First-principles data

1. Ag3(PF6)F2 (C222), electrons: r2SCAN + spin-orbit coupling 900 K Seebeck coefficient when doped to 1e+18 carriers per cubic centimeter -609 μV K⁻¹, 900 K Seebeck coefficient when doped to 1e+19 carriers per cubic centimeter -411 μV K⁻¹, 900 K Seebeck coefficient when doped to 1e+20 carriers per cubic centimeter -220 μV K⁻¹, 900 K Seebeck coefficient when doped to 1e+21 carriers per cubic centimeter -64 μV K⁻¹
2. SrMgZnF6 (P-31c), interstitial H, in the growth that favours it most: r2SCAN with HSE06 band edges E_form (E_F at midgap) 0.98 eV
3. MgAl2GeN4 (I-42m), holes: HSE06 + spin-orbit coupling 300 K Seebeck coefficient when doped to 1e+18 carriers per cubic centimeter 733 μV K⁻¹, 300 K Seebeck coefficient when doped to 1e+19 carriers per cubic centimeter 535 μV K⁻¹, 300 K Seebeck coefficient when doped to 1e+20 carriers per cubic centimeter 340 μV K⁻¹, 300 K Seebeck coefficient when doped to 1e+21 carriers per cubic centimeter 166 μV K⁻¹
4. MoN/Si(110): r2SCAN with HSE06 band edges (remark: this method failed its lab check) n-type Schottky barrier height 0.37 eV, p-type Schottky barrier height 0.75 eV
5. ferroelectric orthorhombic ZrO2, Na on the Zr site: DD-RSH-CAM charge-state transition level (0/-) referenced to the VBM 1.70 eV, charge-state transition level (0/-) under the CBM 4.74 eV, charge-state transition level (-/3-) referenced to the VBM 2.18 eV, charge-state transition level (-/3-) under the CBM 4.27 eV
6. Ge (P-3m1): r²SCAN theoretical HOMO-LUMO gap 0.088 eV
7. PAt3 (R-3): vdW-DF2 (remark: doubtful: it relaxed to a cell whose proportions differ from the given one's by over 8%) hole eff. mass (directional harmonic avg.) 2.255 m0, G_Hill 3.88 GPa, E_VRH 9.98 GPa, elastic modulus C11 16.59 GPa, elastic modulus C12 6.01 GPa
8. Na2Ba3Cr4F20 (P21/c): r2SCAN+U hole effective mass at 3 degrees from the crystallographic c direction 25 m0